- BaSr₃ intermetallic in P2/m, #10: r2SCAN cohesive energy of the solid 1.86 eV/atom, mass per unit volume 2.81 g/cm^3
- Pu3SeI7 in P3m1: r2SCAN+rVV10 cohesive energy of the solid 3.64 eV/atom, mass per unit volume 6.11 g/cm^3, formation enthalpy with spin-orbit coupling -1.417 eV/atom
- rubidium scandium uranium sulfide Rb₂Sc₂US₆ in C2/m, #12: r2SCAN+rVV10 cohesive energy of the solid 5.11 eV/atom, mass per unit volume 3.84 g/cm^3, formation enthalpy with spin-orbit coupling -1.972 eV/atom
- rubidium plutonium bromide Rb₂PuBr₆ in Fm3̄m, #225: r2SCAN+rVV10 cohesive energy of the solid 3.40 eV/atom, mass per unit volume 4.74 g/cm^3, formation enthalpy with spin-orbit coupling -1.846 eV/atom
- Ba3CdPu2O9 in P-3m1: r2SCAN cohesive energy of the solid 5.52 eV/atom, mass per unit volume 7.88 g/cm^3, formation enthalpy with spin-orbit coupling -2.953 eV/atom
- GeSb₆Te₁₀ in R3̄m, #166: r2SCAN+rVV10 cohesive energy of the solid 2.82 eV/atom, mass per unit volume 6.34 g/cm^3, formation enthalpy with spin-orbit coupling -0.114 eV/atom [experimental value: density 6.512 g/cm³ (trigonal, X-ray density), formation enthalpy -191.51 kJ/mol (layered tetradymite-like, 298 K, silver-saturated, extrapolated from 455-505 K, EMF of galvanic cells)]
- Ba₂MgPd intermetallic in R3m, #160: r2SCAN+rVV10 cohesive energy of the solid 2.99 eV/atom, mass per unit volume 4.19 g/cm^3
- lanthanum oxide LaO in Fddd, #70: r2SCAN+rVV10 cohesive energy of the solid 6.60 eV/atom, mass per unit volume 5.14 g/cm^3
- BaSrZn₂ intermetallic in Pmc2₁, #26: r2SCAN cohesive energy of the solid 1.87 eV/atom, mass per unit volume 4.42 g/cm^3
- calcium lanthanum carbide CaLa₂C in P3̄m1, #164: r2SCAN cohesive energy of the solid 4.53 eV/atom, mass per unit volume 4.30 g/cm^3